Calculated properties

Task: estimate the HSE06 result for RbCu2RhCl8 in #147.
Answer: computed electronic band gap 1.9 eV

Q: What does HSE06 give for Ti2Cr in #63 (+2.4% [010] uniaxial strain)?
A: The computed electronic band gap is 0.0 eV.